1. hexagonal CdS(101̄0) covered by rhombohedral InSe(0001): r2SCAN+rVV10 ideal work of separation (W_sep) 0.33 J/m^2, shortest distance across the interface 3.01 Å, interface dipole Δ -0.82 eV
2. Zr6Ti4Al3Sb3 (P-62m): DFT-r2SCAN principal EFG component Vzz at the Ti site -1.45 ×10²¹ V/m², quadrupole asymmetry parameter for titanium 0.00, magnitude of CQ(Ti) 8.68 MHz, highest ν_NQR(Ti) 1.86 MHz, principal EFG component Vzz at the Al site 2.27 ×10²¹ V/m², quadrupole asymmetry parameter for aluminum 0.29
3. Ca₂InRhO₆ (P2₁/c): DFT-r2SCAN distance to the convex hull 45 meV atom⁻¹, crystal binding energy relative to isolated atoms 4.95 eV/atom, density ρ 5.39 g/cm3
4. K₄HgNp₃O₁₂ (Im3̄m): r2SCAN+U K 3p orbital occupancy per atom 6.0, mean energy of the filled potassium 3p states measured from the valence band edge -12.08 eV, Hg 5d orbital occupancy per atom 9.9, mean energy of the filled mercury 5d states measured from the valence band edge -5.35 eV, Np 6d orbital occupancy per atom 1.7, mean energy of the filled neptunium 6d states measured from the valence band edge -3.31 eV
5. PtSb₂S₄ (C2/m): r2SCAN+rVV10 net magnetic moment μ 0.0 μB per atom
6. Cr₂Ni₆Pt (C2/m): DFT-r2SCAN chromium 3d density of states at the Fermi energy per eV per chromium atom 1.00, nickel 3d density of states at the Fermi energy per eV per nickel atom 1.13, platinum 5d density of states at the Fermi energy per eV per platinum atom 0.62
7. C₁₆H₁₀N₄ (P1̄): r2SCAN+rVV10 elastic constant C24 -6.2 GPa, elastic constant C25 -3.5 GPa, elastic constant C26 2.9 GPa, elastic constant C34 -10.6 GPa, elastic constant C35 -2.8 GPa, elastic constant C36 6.7 GPa
8. CsTlNiI₄ (P2₁/m): r2SCAN+U+rVV10 mean energy of the filled nickel 3d states measured from the valence band edge -3.88 eV, I 5p orbital occupancy per atom 5.5, mean energy of the filled iodine 5p states measured from the valence band edge -1.35 eV
9. interface of β-In₀.₂₅Ga₁.₇₅O₃ with β-Al₁.₂₅In₀.₂₅Ga₀.₅O₃, pseudomorphic on β-Ga₂O₃(001): a dielectric-dependent hybrid + SOC (remark: this method failed a lab check: barrier for holes) barrier height for holes going from β-In₀.₂₅Ga₁.₇₅O₃ to β-Al₁.₂₅In₀.₂₅Ga₀.₅O₃ 0.227 eV
10. Pm-3m NiAl(110) on Pnma SrSnO3(001): r2SCAN+rVV10 shortest distance across the interface 1.84 Å, interface dipole Δ 1.16 eV
11. wurtz-stannite Cu₂CdSiSe₄: DFT-PBEsol volume 22 Å^3/atom
12. F-43m InP(111)B on P63/mmc Na3As(0001): r2SCAN+rVV10 with HSE06 band edges barrier height for holes going from InP to Na₃As -0.0641 eV, barrier height for electrons going from Na₃As to InP 0.601 eV
13. Mn₃O₄(OH)₂ (C2/m): r2SCAN+U closest O–H contact distance 0.99 Å, closest Mn–O contact distance 1.89 Å
14. AcCl3 (P63/m), Zr on Ac's site: DFT-HSE06 (+1/0) donor level above the valence band 3.34 eV, (+1/0) donor level below the conduction band 3.03 eV, (0/-1) acceptor level above the valence band 4.99 eV, (0/-1) acceptor level below the conduction band 1.38 eV, (-1/-2) double acceptor level above the valence band 6.07 eV, (-1/-2) double acceptor level below the conduction band 0.30 eV
15. WMo₂Se₆ (P3m1): r2SCAN+rVV10 (remark: has imaginary modes) most negative phonon frequency -9 cm-1, largest phonon frequency in the Brillouin zone 355 cm-1
16. Sc2Mn3Si (P63/mmc): DFT-r2SCAN Fermi-level density of states 0.73 per eV per atom
17. C12H11AgF3N3O3S2 (P-1): r2SCAN+rVV10 avg. Bader charge (F) -0.68 e
18. CsCrP2OS6 (C2): DFT-HSE06 calculated lowest direct bandgap 1.35 eV
19. Hf2Ge (P-62m): DFT-r2SCAN density of states within about 0.4 eV of the Fermi energy 0.459 states/eV per atom
20. Co₂Ir (P6/mmm): DFT-r2SCAN cobalt 3d density of states at the Fermi energy per eV per cobalt atom 0.54, iridium 5d density of states at the Fermi energy per eV per iridium atom 0.54
21. Ag3CuIn4Te8 (P-4): r2SCAN+rVV10 elastic constant C16 0.1 GPa
22. KNaPtH6 (P312): DFT-r2SCAN electron DOS mass mde 2.5 m_e, effective density of states at the conduction band edge at room temperature 9.9e+19 cm⁻³, splitting between the lowest and second-lowest conduction bands 0.85 eV, hole effective mass mp* 1.9 m_e, effective hole mass for density of states calculations 2.7 m_e, NV (300 K) 1.1e+20 cm⁻³
23. simmonsite (Na₂LiAlF₆): diffusion Monte Carlo on cohesion (with LDA's fixed nodes, against r2SCAN) diffusion Monte Carlo correction to the cohesive energy 0.06 eV/atom
24. BaPdPtAl₂ (P4/nmm): DFT-r2SCAN L* value 84, redness (a*) -4, b* 11, CIE 1976 a,b chroma 11